Simulation summary

HfW3C4 in C2/m
functional: DFT-PBEsol
lowest optical-branch frequency at the BZ center (negative for an imaginary mode): 14.18 1/cm

TiMo2Co in Imm2
functional: EAM (force field)
lowest optical-branch frequency at the BZ center (negative for an imaginary mode): 110.9 1/cm

K2InF5 in P4/mmm
functional: DFT-PBEsol
lowest optical-branch frequency at the BZ center (negative for an imaginary mode): -74.78 1/cm
average high-frequency dielectric constant: 1.948
long-wavelength refractive index n∞ averaged over polarisation directions: 1.396
birefringence n∥ − n⊥ relative to the optic axis: 0.033

InGa2BN4 in R3m
functional: GFN1-xTB (tight binding)
lowest optical-branch frequency at the BZ center (negative for an imaginary mode): 58.04 1/cm